{"formula": "GaInO3", "sg": "#160", "case": "temperature: 300, carriers: electrons, doping: 19", "xc": "DFT-r2SCAN", "electron drift mobility along the second-best axis at T = 300 K from AMSET [cm² V⁻¹ s⁻¹]": 357, "POP share of the total electron scattering rate at 300 K (pure crystal) [%]": 96, "μe (n = 10¹⁹ cm⁻³, 300 K, AMSET) [cm² V⁻¹ s⁻¹]": 205, "AMSET n-type conductivity at 300 K for n = 10¹⁹ cm⁻³ [S/cm]": 328, "maximum n-type thermoelectric figure of merit at 300 K for an assumed κL": 0.10, "conduction-band deformation potential [eV]": 6.8}